DFT results

compound	symmetry	system	theory	result	lab value
orthorhombic zirconium diarsenide (ZrAs2)	Pnma, #62	-	r2SCAN	hull distance 0.0 meV/atom; E_coh 4.77 eV/atom; DOS at the Fermi level 0.12 per eV per atom; bare Sommerfeld coefficient 0.84 mJ/(mol K²); ρ_calc 6.95 g cm⁻³	-
orthorhombic CaZr2S4	Cmcm, #63	-	r2SCAN	hull distance 66 meV/atom; E_coh 5.58 eV/atom; DOS at the Fermi level 0.36 per eV per atom; bare Sommerfeld coefficient 5.88 mJ/(mol K²); ρ_calc 4.00 g cm⁻³	-
Al3BP4	P-4m2	-	r2SCAN	lowest Γ-point phonon frequency excluding acoustic modes (imaginary reported as negative) 122.3 cm⁻¹; isotropically averaged linear thermal expansion coefficient (TEC) at 300 K 3.810 ×10⁻⁶ K⁻¹; mean Gruneisen parameter ⟨γ⟩ (300 K) 0.644; heat capacity Cp at 300 K 157.52 J/(mol K); entropy (298.15 K) 146.16 J/(mol K)	-
trigonal Ac4O2S3F2	P-3m1, #164	-	r2SCAN	phonon entropy Sph(50 K) 37 J/(mol K); phonon entropy Sph(100 K) 114 J/(mol K); phonon entropy Sph(200 K) 246 J/(mol K); phonon entropy Sph(298 K) 342 J/(mol K); phonon entropy Sph(600 K) 525 J/(mol K); phonon entropy Sph(1000 K) 662 J/(mol K)	-
monoclinic Ba5LaO6	C2/m, #12	-	r2SCAN	molar heat capacity at constant volume at 50 K 90 J/(mol K); molar heat capacity at constant volume at 100 K 185 J/(mol K); molar heat capacity at constant volume at 200 K 258 J/(mol K); molar heat capacity at constant volume at 298 K 280 J/(mol K); molar heat capacity at constant volume at 600 K 294 J/(mol K); molar heat capacity at constant volume at 1000 K 298 J/(mol K)	-
α-ThSi2-type lanthanum disilicide (LaSi2)	-	-	r2SCAN, harmonic, at constant volume	lattice specific heat at 298 K in the harmonic approximation (r2SCAN) 68.1 J/(mol K)	-
monoclinic YAu3S3	P2/c, #13	-	PET-MAD, harmonic, on a structure that the potential relaxed and DFT didn't	upper-to-lower edge frequency ratio of the lowest phonon band gap (machine-learning potential, 1 if no gap) 1.07; EZP (ML potential) 31.4 meV/atom; harmonic lattice entropy at 298 K from ML force field phonons 279.3 J/(mol K)	-
braunite Mn7SiO12	-	-	r2SCAN+U, quasi-harmonic to first order, at constant pressure, with the electrons' part, if any	isobaric heat capacity Cp at 300 K from r2SCAN with a Hubbard U correction 376 J/(mol K)	heat capacity = 380.79 J/(mol K) (braunite, 298 K)
SrPdAuSi2	I-4m2	-	PBEsol+DMFT	electronic specific heat coefficient Cel/T 4.780 mJ/(mol K²)	-
tetragonal MgCdSi2P4	I-4, #82	-	r2SCAN	phonon entropy Sph(50 K) 16.8 J/(mol K); phonon entropy Sph(100 K) 54.4 J/(mol K); phonon entropy Sph(200 K) 130.4 J/(mol K); phonon entropy Sph(298 K) 192.0 J/(mol K); phonon entropy Sph(600 K) 318.4 J/(mol K); phonon entropy Sph(1000 K) 417.6 J/(mol K)	-
FePd5Pt2	Pbam	-	r2SCAN	hull distance 8 meV/atom; E_coh 4.71 eV/atom; DOS at the Fermi level 0.86 per eV per atom; bare Sommerfeld coefficient 16.24 mJ/(mol K²); ρ_calc 13.77 g cm⁻³; DFT+SOC formation energy -0.135 eV/atom	-
Cu2Co2PtNi	P4/mmm	-	PBEsol+DMFT	electronic specific heat coefficient Cel/T 135.84 mJ/(mol K²)	-
cubic Ti2MoNi	Fm-3m, #225	-	PBEsol	lowest Γ-point phonon frequency excluding acoustic modes (imaginary reported as negative) 207.8 cm⁻¹; isotropically averaged linear thermal expansion coefficient (TEC) at 300 K 8.035 ×10⁻⁶ K⁻¹; mean Gruneisen parameter ⟨γ⟩ (300 K) 1.598; heat capacity Cp at 300 K 94.52 J/(mol K); entropy (298.15 K) 111.24 J/(mol K)	-
tetragonal CaMnIrP2	I-4m2, #119	-	r2SCAN	hull distance 122 meV/atom; E_coh 4.73 eV/atom; DOS at the Fermi level 0.30 per eV per atom; bare Sommerfeld coefficient 3.50 mJ/(mol K²); ρ_calc 7.27 g cm⁻³; DFT+SOC formation energy -0.879 eV/atom	-
orthorhombic Mg6SnBi2	Immm, #71	-	r2SCAN+rVV10	hull distance 123 meV/atom; E_coh 2.30 eV/atom; DOS at the Fermi level 0.44 per eV per atom; bare Sommerfeld coefficient 9.36 mJ/(mol K²); ρ_calc 4.55 g cm⁻³; DFT+SOC formation energy -0.116 eV/atom	-
rhombohedral Sr2CrOsO6	R-3, #148	-	r2SCAN+U	molar heat capacity at constant volume at 50 K 34 J/(mol K); molar heat capacity at constant volume at 100 K 91 J/(mol K); molar heat capacity at constant volume at 200 K 162 J/(mol K); molar heat capacity at constant volume at 298 K 197 J/(mol K); molar heat capacity at constant volume at 600 K 233 J/(mol K); molar heat capacity at constant volume at 1000 K 243 J/(mol K)	-
MgGaAlO4	P4122	-	r2SCAN, harmonic	ratio of upper to lower edge energy of the lowest-energy phonon gap with the r2SCAN meta-GGA (taken as 1 if gapless) 1; r2SCAN ZPE 82.4 meV/atom; S_vib(298 K, r2SCAN) 91.0 J/(mol K)	-
Ta2WMo	P4/mmm	(110) surface, 4.5 Å film	PBEsol+DMFT	electronic specific heat coefficient Cel/T 14.480 mJ/(mol K²)	-
cubic CaCoZn3	Pm-3m, #221	at 15 gigapascals	PBEsol+DMFT	electronic specific heat coefficient Cel/T 4.735 mJ/(mol K²)	-
rhombohedral Eu6OsO12	R-3, #148	-	r2SCAN	hull distance 0.0 meV/atom; E_coh 5.69 eV/atom; DOS at the Fermi level 0.71 per eV per atom; bare Sommerfeld coefficient 31.7 mJ/(mol K²); ρ_calc 7.92 g cm⁻³; DFT+SOC formation energy -2.806 eV/atom	-
orthorhombic TaNb3C4	Cmmm, #65	-	r2SCAN	hull distance 12 meV/atom; E_coh 7.87 eV/atom; DOS at the Fermi level 0.33 per eV per atom; bare Sommerfeld coefficient 6.24 mJ/(mol K²); ρ_calc 9.39 g cm⁻³; DFT+SOC formation energy -0.650 eV/atom	-
GaAl3PN3	Pm	-	PET-OMAD-S (machine-learned potential)	lowest Γ-point phonon frequency excluding acoustic modes (imaginary reported as negative) 144.6 cm⁻¹; isotropically averaged linear thermal expansion coefficient (TEC) at 300 K 4.653 ×10⁻⁶ K⁻¹; mean Gruneisen parameter ⟨γ⟩ (300 K) 0.879; heat capacity Cp at 300 K 143.20 J/(mol K); entropy (298.15 K) 123.12 J/(mol K)	-
Pd4AuB	C2/m	-	r2SCAN, harmonic, at constant volume	lattice specific heat at 298 K in the harmonic approximation (r2SCAN) 135.6 J/(mol K)	-
orthorhombic LiBaMnO3	Cmcm, #63	-	r2SCAN+U	molar heat capacity at constant volume at 50 K 24.0 J/(mol K); molar heat capacity at constant volume at 100 K 54.6 J/(mol K); molar heat capacity at constant volume at 200 K 99.0 J/(mol K); molar heat capacity at constant volume at 298 K 121.2 J/(mol K); molar heat capacity at constant volume at 600 K 141.0 J/(mol K); molar heat capacity at constant volume at 1000 K 146.4 J/(mol K)	-
tetragonal copper(II) chromite (CuCr2O4)	I4_1/amd, #141	-	r2SCAN+U	molar heat capacity at constant volume at 50 K 14.0 J/(mol K); molar heat capacity at constant volume at 100 K 41.3 J/(mol K); molar heat capacity at constant volume at 200 K 95.9 J/(mol K); molar heat capacity at constant volume at 298 K 128.8 J/(mol K); molar heat capacity at constant volume at 600 K 161.0 J/(mol K); molar heat capacity at constant volume at 1000 K 169.4 J/(mol K)	heat capacity = 148.08 J/(mol K) (298 K)
monoclinic Ni2S	C2/c, #15	-	r2SCAN	hull distance 98 meV/atom; E_coh 4.35 eV/atom; DOS at the Fermi level 0.60 per eV per atom; bare Sommerfeld coefficient 4.23 mJ/(mol K²); ρ_calc 6.41 g cm⁻³	-
orthorhombic RbGd2CuSe4	Cmcm, #63	-	r2SCAN+rVV10	molar heat capacity at constant volume at 50 K 88.0 J/(mol K); molar heat capacity at constant volume at 100 K 153.6 J/(mol K); molar heat capacity at constant volume at 200 K 185.6 J/(mol K); molar heat capacity at constant volume at 298 K 192.8 J/(mol K); molar heat capacity at constant volume at 600 K 197.6 J/(mol K); molar heat capacity at constant volume at 1000 K 199.2 J/(mol K)	-
tetragonal Hf4CrN4	I4/m, #87	-	PBEsol+DMFT	electronic specific heat coefficient Cel/T 15.939 mJ/(mol K²)	-
trigonal Mg2Zr3TiC2	P3m1, #156	-	r2SCAN	hull distance 59 meV/atom; E_coh 5.56 eV/atom; DOS at the Fermi level 0.69 per eV per atom; bare Sommerfeld coefficient 13.04 mJ/(mol K²); ρ_calc 4.49 g cm⁻³	-
orthorhombic Sr(VO)2(PO4)2	Fdd2, #43	-	r2SCAN+U	phonon entropy Sph(50 K) 10 J/(mol K); phonon entropy Sph(100 K) 51 J/(mol K); phonon entropy Sph(200 K) 150 J/(mol K); phonon entropy Sph(298 K) 238 J/(mol K); phonon entropy Sph(600 K) 442 J/(mol K); phonon entropy Sph(1000 K) 616 J/(mol K)	-
tetragonal Ba2MgZn4Si3	P-4m2, #115	-	r2SCAN	hull distance 72 meV/atom; E_coh 2.86 eV/atom; DOS at the Fermi level 0.26 per eV per atom; bare Sommerfeld coefficient 6.1 mJ/(mol K²); ρ_calc 5.01 g cm⁻³	-
hexagonal CaZnSn	P6_3mc, #186	-	r2SCAN	density at 300 K 5.16 g cm⁻³; static-lattice bulk modulus 50 GPa; inverse compressibility at 0 K 49 GPa; inverse compressibility at 300 K 46 GPa; isobaric heat capacity at 300 K 74.1 J/(mol K); heat capacity per unit mass at 300 K 0.331 kJ/(kg K)	-